Simulation summary

Q: What does DFT-r2SCAN give for CuSr2O2Cl2 in I4/mmm (temperature: 300 K)?
A: The a-axis κ_ph within one 100 nm crystallite is 4.5 W m-1 K-1, the κ_L ∥ b (within one 100 nm grain) is 4.5 W m-1 K-1 and the lattice thermal conductivity κ_L of an individual 100 nm crystallite along the c axis is 0.98 W m-1 K-1.

Task: estimate the r²SCAN+rVV10 result for Sr4OBr6 in P6_3mc (temperature: 300 K).
Answer: a-axis κ_ph within one 100 nm crystallite 0.70 W m-1 K-1, κ_L ∥ b (within one 100 nm grain) 0.70 W m-1 K-1 and lattice thermal conductivity κ_L of an individual 100 nm crystallite along the c axis 0.72 W m-1 K-1